Calculated properties

Calculations on NiMnF₆ in R3̄, No. 148 (start: r²SCAN) with spin-polarised G0W0 from r²SCAN (with r²SCAN+U's spin-orbit coupling added) yield a QP gap E_g (G0W0/r2SCAN, with spin-orbit interaction) of 3.82 eV, a CBM spin splitting (G0W0+SOC, r²SCAN starting point) of 0.38 eV and an energy of the lowest unoccupied d level above the conduction band minimum (G0W0 on r2SCAN, with SOC) of 0.00 eV.